Calculated properties

Within HSE06, rhombohedral MgTiN2 (No. 166) is found to have a calculated minimum direct band gap of 2.56 eV.
cubic Mg2C (No. 225) (under biaxial strain of +1.5% in the (001) plane) was studied in HSE06, where its lowest q = 0 optical phonon frequency ν_opt (minus sign if imaginary) equals 361.3 cm⁻¹.